## InS3Sb in C2/m
r2SCAN+D3(BJ) results
shortest In nearest-neighbour distance: 2.539 Å
d_max from In to its first coordination shell: 2.632 Å